First-principles data

monoclinic CsHBrI [Pm, No. 6] | PBE0 | calculated smallest direct gap 5.602 eV
tetragonal Ca2La2In2N [I41/amd, No. 141] | r²SCAN | mean Bader charge (Ca) 1.28 e | mean Bader charge (La) 1.28 e | mean Bader charge (In) -1.60 e | mean Bader charge (N) -1.91 e
trigonal Rb3LiSc2Cl9 [P-3m1, No. 164] | r2SCAN+rVV10 | calculated band gap 0.00 eV
orthorhombic Tl3NbS4 [Fdd2, No. 43] | r2SCAN+rVV10 | net magnetic moment 0.00 μB/atom